With r²SCAN, we obtain for the 99Ru Mössbauer spectrum of ScZr2Ru3 in P-3m1 a site-averaged isomer shift δ_IS (rel. to Ru metal) of -0.07 mm/s.
Calculations on Ca2H2Te in I4/mmm with r²SCAN yield a m* of holes parallel to the (001) plane of 0.36 m0.
Calculations on CuIrLaGe2 in I-4m2 with r²SCAN yield an optical reflectivity R at 450 nm of 43 %, an optical reflectivity R at 550 nm of 42 %, an optical reflectivity R at 633 nm of 43 % and an optical reflectivity R at 650 nm of 43 %.
Calculations on chalcostibite copper antimony disulphide with r2SCAN+D4 yield an exfoliation energy of 42.8 meV Å⁻².
With r²SCAN, we obtain for amorphous barium titanium tellurium oxide (Ba0.31Ti0.1Te0.59O1.69) (remark: a learned potential made the glass) a low-frequency dielectric constant of 16.773.
Calculations on Sc5Ge3 in P6_3/mcm ((0001) plane strained biaxially by +1.5%) with PET-OMAD-S (machine-learned potential) yield a mean atomic volume of 20.0 Å^3/atom.
Calculations on holes in GaGeAsSe in P3m1 with HSE06 + spin-orbit coupling yield a (PF/τ)_max (300 K) of 4.5 ×10¹⁰ W/(m K² s), a (PF/τ)_max (600 K) of 12 ×10¹⁰ W/(m K² s) and a (PF/τ)_max (900 K) of 21 ×10¹⁰ W/(m K² s).
With r²SCAN, we obtain for Mg2H3F in Cmcm a shortest Mg–H bond length of 1.93 Å and a shortest Mg–F bond length of 1.98 Å.
Calculations on ML ZrSe3 contacted by Ca2N with r2SCAN+rVV10 with HSE06 band edges (remark: the sheet didn't stay whole; this method failed a lab check: a barrier's change between two contacts, against spectra) yield a barrier height Φ_Bn of 0.205 eV and a barrier height Φ_Bp of 1.02 eV.
Calculations on Ga5Cu5Y2 in Pmmm with r²SCAN yield an interband contribution to ε_2 at 0.5 eV of 47, an interband contribution to ε_2 at 0.75 eV of 30, an interband contribution to ε_2 at 1 eV of 26, an interband contribution to ε_2 at 1.25 eV of 25, an interband contribution to ε_2 at 1.5 eV of 26 and an interband contribution to ε_2 at 2 eV of 21.
Calculations on a lanthanum vacancy in lanthanum diarsenide (LaAs2) in P2_1/c (in the growth regime where the defect forms most readily) with r2SCAN+rVV10 with HSE06 band edges (remark: further charges may be stable) yield a defect formation energy at the valence band maximum (q = -2) of 2.92 eV and a defect formation energy at the valence band maximum (q = -3) of 3.06 eV.
Calculations on PtGaO4 in I41md with r²SCAN yield a net spin moment of 0.17 μB per atom.
With dielectric-dependent PBE0, we obtain for the amorphous Sc0.6Mg0.4O1.3/InGaSb2 insulator-semiconductor interface (remark: a learned potential made the glass; this method failed its lab check) a calculated insulator band gap of 6.053 eV.
With r²SCAN, we obtain for AuPt9Pd2 in P4/mmm a Fermi-level DOS projected onto Pd 4d orbitals (per eV per Pd atom) of 1.74, a Fermi-level DOS projected onto Pt 5d orbitals (per eV per Pt atom) of 1.54 and a Fermi-level DOS projected onto Au 5d orbitals (per eV per Au atom) of 0.39.
With r²SCAN, we obtain for Os2B3 in P6_3/mmc a L* of 68, an a* of -1, a b* value of -6 and a C* value in CIELAB color space of 6.
Calculations on the (001) surface of MgMo2O5 in Cmcm (ending in O over Mo) with r2SCAN+U yield a filled surface-state level above E_v of 0.13 eV and a directionally averaged tensile surface stress of 0.1 N/m.
Calculations on a neutral O vacancy in La4MnOSe6 in P63mc (O-rich) with r²SCAN yield a formation energy before relaxation of 6.96 eV and a net magnetic moment change Δμ of 0.0 Bohr magnetons.
Calculations on AlGa4N5 in P-4m2 with r2SCAN+rVV10 yield a mean atomic volume of 11.1 Å^3/atom.
With r²SCAN, we obtain for the V2TiZnO8(11-2) surface in C2/m an E_surf of 0.54 J/m2.
With r2SCAN+U+rVV10, we obtain for C8H18N2O12Se2V2 in P-1 a highest spin moment in any atom-centred sphere of 0.70 Bohr magnetons.
With r²SCAN, we obtain for Ca2PN3 in Cmce an α_e of 1.65, a polaron binding energy E_pol (electron) of 119 meV, an effective mass of the electron polaron of 0.83 m0, a valence-band Fröhlich constant of 2.45, a polaron binding energy for holes of 177 meV and an average energy of the polar longitudinal-optic modes of 70 meV.
Calculations on AgSr3AsO6 in R-3c with HSE06 yield a calculated smallest direct band-gap energy E_g,dir of 3.85 eV, a density of 5.88 g/cc and an E_hull (compound itself excluded from the hull) of 82 meV atom⁻¹.
Calculations on Co(C2H8N2)(C2O4) in P-1 with r2SCAN+rVV10 yield an average vibrational frequency of the nitrogen atoms of 641 cm⁻¹, an average vibrational frequency of the hydrogen atoms of 1756 cm⁻¹, an average vibrational frequency of the cobalt atoms of 204 cm⁻¹, an average vibrational frequency of the carbon atoms of 893 cm⁻¹ and an average vibrational frequency of the oxygen atoms of 504 cm⁻¹.
Calculations on Zr3Fe8Co in R3m with r2SCAN + spin-orbit coupling yield an orbital moment of Co for c-axis magnetisation of 0.123 Bohr magnetons and an orbital moment per Co atom (M ∥ a) of 0.120 Bohr magnetons.
Calculations on Rh2SbTe in P-6m2 with r²SCAN yield an interband contribution to ε_2 at 0.5 eV of 81, an interband contribution to ε_2 at 0.75 eV of 25, an interband contribution to ε_2 at 1 eV of 27, an interband contribution to ε_2 at 1.25 eV of 28, an interband contribution to ε_2 at 1.5 eV of 21 and an interband contribution to ε_2 at 2 eV of 12.
Calculations on VTiTa4N6 in P-6 with MACE-MPA-0 (machine-learned potential) yield a formation energy per atom of -1.05 eV atom⁻¹.
With r2SCAN+rVV10, we obtain for Rb5SbO4Cl2 in Amm2 a Cl NQCC (absolute value) of 5.21 MHz and a highest NQR transition frequency for Cl of 2.65 MHz.
Calculations on Y2ZnMnO6 in P21/c with r2SCAN+U yield a local magnetic moment on Mn of 2.62 Bohr magnetons.
Calculations on NbTaSnO6 in Cm with LDA yield a calculated width of the largest electronic gap close to E_F of 2.288 eV and a calculated gap between the highest occupied and lowest unoccupied levels of 2.288 eV.
With r2SCAN+rVV10 with HSE06 band edges, we obtain for Na vacancy in C6H5K2NaO7 in P-1 (in equilibrium with the phases into which the crystal would decompose) a defect formation energy at mid-gap of 1.19 eV.
With r2SCAN+DMFT at 600 K with a fixed double counting, we obtain for orthorhombic MnCoSi in Pnma a minimum of the magnetic-ion character at the VBM and at the CBM (DMFT, 0 if gapless or if the gap is set by a wide band) of 0.00 % and an average long-lived magnetic moment of the Mn atoms from DMFT of 2.54 Bohr magnetons.
With r2SCAN+rVV10, we obtain for InScSe3 in Cmc2_1 a V_zz at the Sc nucleus of 0.50 ×10²¹ V/m², a scandium electric field gradient (EFG) asymmetry parameter of 0.67, a Sc NQCC (absolute value) of 2.66 MHz, a highest NQR transition frequency for Sc of 0.544 MHz, a V_zz at the In nucleus of 14.1 ×10²¹ V/m² and an indium electric field gradient (EFG) asymmetry parameter of 0.22.